At the r2SCAN with spin–orbit coupling level, monoclinic C15H12Br2N2O3 (#9) shows a r2SCAN band gap with spin-orbit coupling of 2.46 eV.
At the r2SCAN level, tetragonal AlInZn2Sr (#107) shows a R(450 nm) of 53 %, a R(550 nm) of 58 %, a R(633 nm) of 56 % and a R(650 nm) of 54 %.
At the r2SCAN+rVV10 with HSE06 band edges level, CuZn(110) on AlN(11−20) (wurtzite structure) shows a Schottky barrier Φn of 3.04 eV.
According to r2SCAN, trigonal Al4SnCo7 (#164) (remark: doubtful) has a B0 of 153 GPa.
At the HSE06 level, tetragonal Zn2Ba2AsSbF2 (#99) shows a formation enthalpy of -1.99 eV/atom.
According to r2SCAN, orthorhombic WO3 (#57) has a formation enthalpy of -2.31 eV/atom. Experimentally, WO3 (P21/c) has a formation enthalpy of -194 kcal/mol (298 K).
According to r2SCAN+rVV10, stibnite Sb2S3 (#62) has a percent change in lattice parameter a per 1% change in volume of 0.59, a percent change in lattice parameter b per 1% change in volume of 0.06 and a linear strain along c (%) per 1% increase in volume of 0.36.
According to PET-MAD-S 1.6 (machine-learned potential), orthorhombic In2SnSe2Te2 (#44) has an atomic volume of 29.6 Å^3/atom.
According to r2SCAN+rVV10, monoclinic HgRb2Cl4 (#11) has a mean Rb Bader volume of 28.1 Å3, a mean Hg Bader volume of 23.9 Å3 and a mean Cl Bader volume of 35.2 Å3.
At the HSE06 level, C2F4 (P21/c) shows a theoretical VBM–CBM gap of 6.66 eV.
According to SevenNet-l3i5 (machine-learned potential), trigonal NiCd5O6 (#157) has a VRH shear modulus G of 16.93 GPa, an isotropic Young's modulus in the Voigt–Reuss–Hill (VRH) scheme of 48.14 GPa, an elastic stiffness c11 of 133.2 GPa, an elastic stiffness c12 of 100.8 GPa, an elastic stiffness c13 of 89.32 GPa and an elastic stiffness c33 of 108.7 GPa.
At the r2SCAN level, tetragonal Ga3Pt4HfY2 (#115) shows an electric field gradient Vzz at Y of 3.05 ×10²¹ V/m², an asymmetry parameter of the electric field gradient at Y of 0.75 and an asymmetry parameter of the electric field gradient at Hf of 0.00.
At the HSE06 with spin–orbit coupling level, holes in triclinic Ag2BaGeSeS3 (#1) shows a peak thermoelectric power factor per relaxation time at room temperature of 2.8 ×10¹⁰ W/(m K² s), a peak thermoelectric power factor per relaxation time at 600 K of 7.8 ×10¹⁰ W/(m K² s) and a peak thermoelectric power factor per relaxation time at 900 K of 14 ×10¹⁰ W/(m K² s).
According to r2SCAN with spin–orbit coupling, double perovskite TaCrCa2O6 has a m_orb(Cr) for M ∥ b of -0.034 μB.
According to r2SCAN+rVV10, monoclinic Rb3HIBr (#12) has a theoretical VBM–CBM gap of 2.91 eV.
According to r2SCAN, Ba4LaZr3O12 (Im-3m) has an atomic volume of 16.0 Å^3/atom.
At the r2SCAN level, orthorhombic ZnPd3Y3 (#63) shows a ρλ along the worst axis of 41.4 ×10⁻¹⁶ Ω m².
At the PBEsol level, rhombohedral In2CO (#166) shows a formation enthalpy of -0.04 eV/atom.
According to r2SCAN, Y2AgGa (Amm2) has a N_4d(EF) of Y in states/(eV·Y atom) of 0.87, a N_4d(EF) of Ag in states/(eV·Ag atom) of 0.058, a N_4s(EF) of Ga in states/(eV·Ga atom) of 0.011 and a N_4p(EF) of Ga in states/(eV·Ga atom) of 0.46.
According to r2SCAN with spin–orbit coupling, Sc3FeGa3Ge2 (P-62m) has a μ_orb of Sc (spins ∥ c) of -0.003 μB and a Sc orbital moment for magnetization along the a axis of -0.001 μB.
At the PBEsol level, the (010) surface of K2Li2ThS4 (C2/m) (4.1 Å film) shows a surface electron affinity (EA) of 2.04 eV.
According to r2SCAN, tetragonal Sn4Ga3CuSr2 (#115) has a N_4d(EF) of Sr in states/(eV·Sr atom) of 0.17, a N_3d(EF) of Cu in states/(eV·Cu atom) of 0.073, a N_4s(EF) of Ga in states/(eV·Ga atom) of 0.069, a N_4p(EF) of Ga in states/(eV·Ga atom) of 0.16, a N_5s(EF) of Sn in states/(eV·Sn atom) of 0.053 and a N_5p(EF) of Sn in states/(eV·Sn atom) of 0.28.
According to r2SCAN+rVV10, gray As has a N_4s(EF) of As in states/(eV·As atom) of 0.020 and a N_4p(EF) of As in states/(eV·As atom) of 0.067.
According to r2SCAN, tetragonal Au3MgBa2Ge4 (#115) has a shear modulus of 33.7 GPa, an elastic modulus (E) of 86.8 GPa, a transverse contraction ratio of 0.29, a density ρ of 8.50 g/cc, a bulk modulus under hydrostatic loading of 68.7 GPa and an A^U of 0.26.